Calculated properties

When LiBa4N2F3 (C2/m) is calculated with r2SCAN meta-GGA, the ⁷Li NQR frequency is 0.356 MHz and the ⁷Li quadrupolar coupling constant is 0.712 MHz.